At the DFT-r2SCAN level, InIr<sub>4</sub>Sr<sub>2</sub>Sb<sub>3</sub> in #115 shows an energy above hull of 27 meV/atom, a cohesive energy of 4.77 eV/atom, a states at Fermi level of 0.48 per eV per atom, an unenhanced Sommerfeld coefficient of 11.3 mJ/(mol K²), a density of 10.8 g/cm³ and a formation energy with spin-orbit coupling of -0.543 eV/atom.